| crystal | space group | case | functional | result |
|---|---|---|---|---|
| europium silver tin selenide (EuAg₂SnSe₄) | I222, no. 23 | recoil-free γ-ray resonance absorption by tin-119 | r²SCAN+rVV10 | Sn Mössbauer shift δ (w.r.t. CaSnO₃ or SnO₂) 1.65 mm/s; quadrupole splitting (QS) at the Sn site -0.11 mm/s; V_zz(Sn) 1.30 ×10²¹ V/m²; EFG asymmetry parameter η at the Sn site 0.45 |
| Ba₆Sn₂NF | Fm3̄m, no. 225 | recoil-free γ-ray resonance absorption by tin-119 | r²SCAN+rVV10 | Sn Mössbauer shift δ (w.r.t. CaSnO₃ or SnO₂) 1.85 mm/s; quadrupole splitting (QS) at the Sn site 0.00 mm/s |
| potassium tin selenide (KSnSe₃) | P1̄, no. 2 | recoil-free γ-ray resonance absorption by tin-119 | r²SCAN+rVV10 | Sn Mössbauer shift δ (w.r.t. CaSnO₃ or SnO₂) 1.49 mm/s; quadrupole splitting (QS) at the Sn site -0.51 mm/s; V_zz(Sn) 5.73 ×10²¹ V/m²; EFG asymmetry parameter η at the Sn site 0.66 |
| InSnIBr₄ | C2/m, no. 12 | recoil-free γ-ray resonance absorption by tin-119 | r²SCAN+rVV10 | Sn Mössbauer shift δ (w.r.t. CaSnO₃ or SnO₂) 3.95 mm/s; quadrupole splitting (QS) at the Sn site 0.90 mm/s; V_zz(Sn) -9.66 ×10²¹ V/m²; EFG asymmetry parameter η at the Sn site 0.90 |
| Co4SnS8 | F-43m | 119Sn Mössbauer spectrum | r2SCAN | Sn Mössbauer shift δ (w.r.t. CaSnO₃ or SnO₂) 1.67 mm/s; quadrupole splitting (QS) at the Sn site 0.00 mm/s |
| Mg17Al11Sn | Cm | 119Sn Mössbauer spectrum | r2SCAN | Sn Mössbauer shift δ (w.r.t. CaSnO₃ or SnO₂) 2.09 mm/s; quadrupole splitting (QS) at the Sn site -0.32 mm/s; V_zz(Sn) 3.83 ×10²¹ V/m²; EFG asymmetry parameter η at the Sn site 0.26 |
| La12Cu5Sn | Immm | 119Sn Mössbauer spectrum | r2SCAN | Sn Mössbauer shift δ (w.r.t. CaSnO₃ or SnO₂) 1.82 mm/s; quadrupole splitting (QS) at the Sn site 0.72 mm/s; V_zz(Sn) -8.58 ×10²¹ V/m²; EFG asymmetry parameter η at the Sn site 0.22 |
| Y-Ir-Sn compound Y₂Ir₂Sn | Immm, no. 71 | recoil-free γ-ray resonance absorption by tin-119 | r2SCAN | Sn Mössbauer shift δ (w.r.t. CaSnO₃ or SnO₂) 1.53 mm/s; quadrupole splitting (QS) at the Sn site 1.11 mm/s; V_zz(Sn) -12.7 ×10²¹ V/m²; EFG asymmetry parameter η at the Sn site 0.59 |